DFT results

[r2SCAN meta-GGA] Ti2V2C3 in C2/m, no. 12: unit cell volume (Z = 2) = 150.9 Å³
[DFT-LDA] Mg2HgBN3 in I4/mmm, no. 139: unit cell volume (Z = 4) = 329.0 Å³, volume per atom = 11.75 Å³
[GFN1-xTB (tight binding)] Ge3Si2 in R-3m, no. 166: unit cell volume (hexagonal axes, 30 atoms) = 700.3 Å³, volume per atom = 23.34 Å³
[GGA-PBE] Ni2Mo3O8 in P63mc, no. 186: unit cell volume = 287.3 Å³, number of formula units Z = 2
[MACE-MPA-0 (machine-learned potential)] Ni5Pt3 in I-4m2, no. 119: unit cell volume (Z = 2) = 205.8 Å³
[r2SCAN meta-GGA] LaIr2Al9 in P6/mmm: unit cell volume (12 atoms) = 225.0 Å³
[PBE+U] HoGdAl6 in P63/mmc, no. 194: unit cell volume = 312.2 Å³, number of atoms in the cell = 16
[r2SCAN meta-GGA] WPd8 in I4/mmm: unit cell volume (18 atoms) = 268.7 Å³
[r2SCAN meta-GGA] Pt3AuZn6 in P21/m, no. 11: unit cell volume = 289.6 Å³, number of atoms in the cell = 20, volume per atom = 14.48 Å³
[r2SCAN meta-GGA] Cu3Ge in I4/mmm, no. 139: unit cell volume = 98.72 Å³, number of formula units Z = 2
[EAM (force field)] Cu: unit cell volume (4 atoms) = 47.24 Å³, volume per atom = 11.81 Å³
[r2SCAN+D4] SbSBr in Pnma: unit cell volume (Z = 4) = 326.3 Å³, volume per atom = 27.19 Å³
[r2SCAN meta-GGA] ScTiFeCo in F-43m, no. 216: unit cell volume = 224.8 Å³, number of formula units Z = 4
[r2SCAN meta-GGA] Ba2FeSbO6 in R-3m, no. 166: unit cell volume (hexagonal axes) = 847.2 Å³, number of atoms in the cell = 60
[r2SCAN meta-GGA] Sr2Mn2Si2C in C2/m: unit cell volume = 269.2 Å³, number of formula units Z = 2, volume per atom = 19.23 Å³
[GFN1-xTB (tight binding)] CuAu-I GaAlAs2: unit cell volume = 91.21 Å³, number of formula units Z = 1, volume per atom = 22.80 Å³
[GGA-PBEsol] Si4C3Ge in P-43m, no. 215: unit cell volume = 100.7 Å³, number of formula units Z = 1
[r2SCAN meta-GGA] Ag4Co in Ibam: unit cell volume = 331.3 Å³, number of atoms in the cell = 20
[GGA-PBEsol] Mo5WAl8 in Amm2, no. 38: unit cell volume = 422.5 Å³, number of formula units Z = 2
[r2SCAN+rVV10] Ag2In2Te3Se in C2, no. 5: unit cell volume = 510.2 Å³, number of atoms in the cell = 16
[r2SCAN+rVV10] Hg32Be6GeTcSe40 in P-4: unit cell volume = 2134 Å³, number of atoms in the cell = 80, volume per atom = 26.68 Å³
[SOGGA11] Ca4Zn3HgAs4 in P1, no. 1: unit cell volume = 300.2 Å³, number of formula units Z = 1
[r2SCAN meta-GGA] ZnAlSn in P4/nmm, no. 129: unit cell volume = 116.7 Å³, number of atoms in the cell = 6
[r2SCAN meta-GGA] Al2TeO6 in P42/mnm, no. 136: unit cell volume = 173.2 Å³, number of atoms in the cell = 18
[PBE+D3(BJ)] AlBAs2 in P-3m1, no. 164: unit cell volume (8 atoms) = 139.3 Å³
[r2SCAN meta-GGA] AgZnSn in C2/m: unit cell volume (12 atoms) = 241.3 Å³
[r2SCAN meta-GGA] Rb2PH2 in Imm2, no. 44: unit cell volume = 554.0 Å³, number of atoms in the cell = 20
[MACE-MPA-0 (machine-learned potential)] GaB3As4 in R3m, no. 160: unit cell volume (hexagonal axes, Z = 3) = 378.4 Å³
[PET-OMat-S (machine-learned potential)] Sc4TiSe3 in Cmmm, no. 65 (remark: not the ground state): unit cell volume = 342.0 Å³, number of atoms in the cell = 16, volume per atom = 21.38 Å³
[r2SCAN+rVV10] Na2CaHg in Pmmn, no. 59: unit cell volume (Z = 2) = 233.9 Å³
[r2SCAN meta-GGA] NiRuPt2 in Pmmm, no. 47: unit cell volume (Z = 1) = 55.44 Å³, volume per atom = 13.86 Å³
[HSE06 hybrid DFT] W6AlSi in Pm-3: unit cell volume (Z = 1) = 119.9 Å³